According to r²SCAN, cubic Lu3BBi (space group Pm-3m) has a cell volume (Z = 1) of 116.9 Å³. According to r2SCAN+U, rhombohedral Ce3CmZr4O14 (space group R-3m) has a unit-cell volume (hexagonal axes) of 928.0 Å³, a number of atoms in the cell of 66 and a volume per atom of 14.06 Å³. According to PBEsol, MgHgTe2 (space group P3m1) has a conventional cell volume of 136.1 Å³ and a number of formula units Z of 1. At the PBE level, W3Ag (space group Pm-3m) shows a unit cell volume (4 atoms) of 64.69 Å³. At the HSE06 level, orthorhombic Al5GaP5As (space group Pmm2) shows a volume of the unit cell (12 atoms) of 250.7 Å³. According to r²SCAN, TiFeZn4 (space group F-43m) has a volume of the conventional unit cell (24 atoms) of 335.0 Å³. According to r²SCAN, Tl2BaO2 (space group R-3m) has a cell volume (hexagonal axes) of 376.5 Å³ and a number of formula units Z of 3. According to r²SCAN, tetragonal La2RhIn4Pb2 (space group I4/mmm) has a cell volume (18 atoms) of 486.2 Å³. At the PBEsol level, Mg6S5Te (space group R3) shows a unit-cell volume (hexagonal axes) of 864.1 Å³ and a number of formula units Z of 3. According to PET-OMAD-S (machine-learned potential), hexagonal LaSH (space group P-6m2) has a volume of the conventional unit cell of 53.31 Å³ and a number of atoms in the cell of 3. At the r2SCAN+rVV10 level, monoclinic Y2ZnNiSe5 (space group Cm) shows a unit-cell volume of 2710 Å³ and a number of atoms in the cell of 108. At the r²SCAN level, Ca7Al4Ge6 (space group Cmmm) shows a unit cell volume (Z = 2) of 824.2 Å³. At the r2SCAN+rVV10 level, HgTe (space group Pnma) shows a cell volume (Z = 4) of 259.0 Å³. According to HSEsol, tetragonal NbPt (space group P4/nmm) has a unit cell volume of 63.95 Å³ and a number of formula units Z of 2. According to LDA, monoclinic Sr2IrCd (space group Cm) has a cell volume (8 atoms) of 250.0 Å³. At the SCAN+rVV10 level, CeO (space group Fm-3m) shows a unit cell volume of 120.3 Å³, a number of formula units Z of 4 and a volume per atom of 15.03 Å³. At the r²SCAN level, orthorhombic Ca2Ag3Zn4 (space group Fmmm) shows a volume of the conventional unit cell (36 atoms) of 711.4 Å³. At the MACE-MPA-0 (machine-learned potential) level, LaNb2Al4 (space group I4/mmm) shows a unit cell volume (14 atoms) of 272.2 Å³. At the SevenNet-l3i5 (machine-learned potential) level, tetragonal MgHg3Te4 (space group I-42m) shows a volume of the unit cell (16 atoms) of 583.2 Å³. According to PBEsol, Sn4Ge2SeTe5 (space group P3m1) has a unit cell volume (Z = 1) of 343.8 Å³. According to vdW-DF3-opt2, tetragonal Mg2Ge (space group P4/nmm) has a volume of the conventional unit cell of 122.2 Å³ and a number of formula units Z of 2. According to HSE06, triclinic Ba7SnW8N24 (space group P1) has a cell volume of 674.4 Å³, a number of formula units Z of 1 and a volume per atom of 16.86 Å³. According to r²SCAN, orthorhombic Pr2Rh2Cu (space group Cmce) has a volume of the conventional unit cell (20 atoms) of 417.4 Å³. According to PET-OMat-S (machine-learned potential), alpha-Na2IrO3 has a unit cell volume (24 atoms) of 280.7 Å³.